Computed values

r2SCAN+rVV10 gives HfSiO4(101) on a MoS2 monolayer substrate (remark: this method missed its lab check) an out-of-plane high-frequency dielectric constant of the film of 3.77. r2SCAN+rVV10 gives Pnma CaZrO3(100) on Fm-3m Rh(100) (remark: this method missed its lab check) an out-of-plane high-frequency dielectric constant of the film of 4.32.